monoclinic Ti2Te [C2/m, monoclinic]; r²SCAN; bulk modulus B 70 GPa
tetragonal ordered In0.25Ga0.5Al0.25Sb [P-4m2, tetragonal], neutral vacant gallium site (Va_Ga), supercell of 32 atoms; r²SCAN50; calculated largest gap near E_F 1.025 eV; calculated energy gap between occupied and unoccupied states 0.000 eV